1. trigonal CsMnFeCl$_6$ in P$\bar{3}$1m: r2SCAN unit cell volume (Z = 2) 553.5 Å³
2. tetragonal ScTaO$_4$ in P$\bar{4}$2$_1$m: r2SCAN unit cell volume (12 atoms) 142.1 Å³
3. tetragonal Rb$_2$TeCl$_4$Br$_2$ in I4/mmm: r2SCAN unit cell volume (Z = 2) 580.8 Å³
4. Zn3Se2Te in Cc: PET-OMAD-S (machine-learned potential) unit cell volume 579.4 Å³, number of atoms in the cell 24, volume per atom 24.14 Å³